We ran PBEsol on tetragonal Al3PtLa (I4mm) and found that its unit cell volume is 201.1 Å³ and its number of formula units Z is 2.

When tetragonal AlAg2BO4 (I-4) is calculated with r2SCAN, the volume of the unit cell is 173.8 Å³ and the number of formula units Z is 2.

When TiN is calculated with PBE, the cell volume is 76.65 Å³ and the number of formula units Z is 4.

We ran PET-MAD-S 1.6 (machine-learned potential) on cubic VAg3Te4 (P-43m) and found that its conventional cell volume (Z = 1) is 271.3 Å³.

We ran PBEsol on Mg3MoAs4 (Pmn21) and found that its cell volume V (16 atoms) is 412.6 Å³.

When orthorhombic Ti5B6 (Cmmm) is calculated with r2SCAN, the unit cell volume is 220.8 Å³ and the number of atoms in the cell is 22.

We ran r2SCAN on rhombohedral Hf2GaN3 (R-3m) and found that its volume of the conventional unit cell (hexagonal axes) is 239.2 Å³ and its number of formula units Z is 3.

We ran MACE-MPA-0 (machine-learned potential) on cubic ZnReTaHf (F-43m) and found that its volume of the unit cell is 267.5 Å³ and its number of atoms in the cell is 16.